Computed values

Q: What does r²SCAN+D3(BJ) give for Bi₃SbS₂Se₂Te₂ (space group Pm)?
A: The unit cell volume (Z = 1) is 301.0 Å³ and the volume per atom is 30.10 Å³.